DFT results

Task: estimate the r2SCAN meta-GGA result for orthorhombic Ba$_2$MgPt$_2$ (space group Ibam).
Answer: magnitude of C$_Q$(Mg) 6.90 MHz and highest Mg NQR frequency 2.05 MHz

Q: What does r²SCAN + SOC give for CsAgTiCl6 (space group P312)?
A: The magnitude of the valence-band spin splitting is 12 meV, the linear-in-k valence-band spin-splitting parameter is 0.05 eV Å and the CB spin splitting is 0.00 meV.

Q: What does HSE06 + SOC give for electrons in Ba4Nb2WO12 (space group R3m)?
A: The Seebeck coefficient S at room temperature and doping concentration 1e+18 cm⁻³ is -533 μV/K, the Seebeck coefficient S at room temperature and doping concentration 1e+19 cm⁻³ is -336 μV/K, the Seebeck coefficient S at room temperature and doping concentration 1e+20 cm⁻³ is -153 μV/K and the Seebeck coefficient S at room temperature and doping concentration 1e+21 cm⁻³ is -77 μV/K.

Q: What does PET-MAD-S 1.6 (machine-learned potential) give for Mo3WO12 (space group Cm) (-1.2% biaxial strain in the (001) plane)?
A: The average volume per atom is 14.0 A^3/atom.

Task: estimate the DFT (PBEsol) result for monoclinic ordered LiGaS$_{1.5}$Se$_{0.5}$ (space group C2).
Answer: lowest ω$_{opt}$(Γ) (< 0 if imaginary) 90.61 cm^-1, mean high-frequency relative permittivity 5.293 and static refractive index n(0) averaged over directions 2.301

Q: What does DFT (PBEsol) give for monoclinic Au$_2$HgGeS$_2$Se$_2$ (space group C2) (remark: doubtful)?
A: The mean high-frequency relative permittivity is 10.56 and the static refractive index n(0) averaged over directions is 3.249.

Task: estimate the HSE06 hybrid DFT result for the (101) surface of MgZrNi2Bi2 (space group I-42d) (ending in MgBi over Ni, from the bulk band edges).
Answer: surface electron affinity (EA) 3.63 eV

Experiment gives Mg2SiO4 (forsterite, Pnma) a density of 3.22 g/cm³ (specific gravity).
Task: estimate the r2SCAN meta-GGA result for tetragonal Mg$_2$SiO$_4$ (space group I-42d).
Answer: distance to the convex hull 59 meV/atom, cohesive energy E$_c$ 5.80 eV/atom and volumetric mass density 3.02 g/cm³

Q: What does r2SCAN meta-GGA give for rhombohedral MgPd$_6$Au$_8$ (space group R-3)?
A: The unscreened Drude plasma energy is 4.37 eV, the minimum principal-axis bare plasma energy ħω_p,min is 4.08 eV, the localised surface plasmon Q factor (−ε$_1$/ε$_2$) for 633 nm light is 0.20, the solar absorptance of an opaque sample is 38 %, the daylight transmittance of a 10 nm film is 24 % and the width of the photon-energy range with hyperbolic dispersion is 0.00 eV.

Task: estimate the r²SCAN+rVV10 with HSE06 band edges result for an Au(001)/AlF$_3$(01−12) (rhombohedral trifluoride structure) stack.
Answer: φ$_{Bn}$ 2.26 eV

Task: estimate the DFT (PBEsol) result for orthorhombic TaVNbRu (space group Imma).
Answer: longitudinal sound speed in the polycrystalline material 5.613 km/s, v$_t$ (polycrystal) 2.921 km/s and Debye temperature (elastic) 392.2 K

Q: What does r2SCAN meta-GGA give for tetragonal AgAu$_4$ (space group I4/m)?
A: The unscreened plasma frequency is 8.02 eV, the Fermi-surface rms average of v$_F$ is 12.9 ×10⁵ m/s, the product of resistivity and mean free path is 10.1 ×10⁻¹⁶ Ω m², the smallest principal plasma frequency is 7.90 eV, the ħω_p (max) is 8.08 eV and the resistivity scaling figure of merit ρλ for the best axis is 9.87 ×10⁻¹⁶ Ω m².